Calculated properties

r²SCAN predicts that monoclinic La4CuO7 (C2/m) (+1.6% uniaxial strain along [100]) has a distance from O to its farthest first-shell neighbor of 2.547 Å and a mean transverse strain ε_trans of -0.608 %.